Platinum in an interstitial position (Pt_i) in glassy HfO2 (arithmetic mean over sites) was studied in HSE06 (remark: this method missed its lab check; a learned potential made the glass), where its vertical defect level above Ev, charge state +4 to +3 equals 3.06 eV, its vertical charge transition level below the CBM, charge +4 to +3 equals 2.56 eV, its vertical defect level above Ev, charge state +3 to +2 equals 2.68 eV, its vertical charge transition level below the CBM, charge +3 to +2 equals 2.94 eV, its vertical defect level above Ev, charge state +2 to +1 equals 4.77 eV and its vertical charge transition level below the CBM, charge +2 to +1 equals 0.85 eV.